Calculated properties

We ran r2SCAN meta-GGA on Cs3GaP2 in P21/c and found that its calculated max. energy gap near E_F is 1.372 eV and its calculated HOMO-LUMO energy gap ΔE_HL is 1.372 eV.